First-principles data

With r2SCAN+rVV10, we obtain for a statistically disordered mixed crystal of Sn(S0.628O0.372)2 (P-3m1, No. 164) (remark: The cell didn't keep the structure that is given, since its atoms lie 0.36 Å (rms) from their sites, so its values are those of a distorted form) a volume of 21.0 Å³ per atom.
Calculations on Na2Cu(AsO4)(CO3) (P21/m) with r²SCAN yield a volume of 12.8 Å³ per atom.
Calculations on Cs2SiS3 (C2/m) with GGA-PBEsol yield a volume of 32.4 Å³ per atom.
With r²SCAN, we obtain for Y3HfO (Pm-3m) a volume of 22.5 Å³ per atom.